Q: What does r2SCAN+SOC give for orthorhombic Ca2RhIr3Sn4 [C222, No. 21]?
A: The density of electronic states g(E) within roughly 0.4 eV on either side of the Fermi level is 0.467 states/eV per atom.

Task: estimate the r2SCAN result for the (130) surface plane of orthorhombic boron carbide [Cmc2_1, No. 36].
Answer: surface ionization energy 5.65 eV

Q: What does r2SCAN give for Al in place of Si at the interface of MoSi2(001) on Si(110) (0.8×10¹⁴ per cm²) (remark: the contact is strongly strained; the reference site may not be converged; an idealized interface; this method failed its lab check)?
A: The interface segregation energy E_seg with respect to bulk Si is -1.51 eV and the E_seg (relative to bulk MoSi2) is -0.49 eV.

Q: What does r2SCAN give for Na2RhN [Immm] (elements: metals)?
A: The formation energy E_f of the most favorable swap defect between two different elements is 2.39 eV.